DFT results

crystal	space group	theory	distance to the next valence band [eV]
rhombohedral rubidium cadmium antimonide (Rb₄CdSb₂)	R-3m	r²SCAN+rVV10	0.00